First-principles data

## AsBO3Sr3 (P6_3/mmc)
r2SCAN meta-GGA results
cell volume: 315.2 Å³
number of formula units Z: 2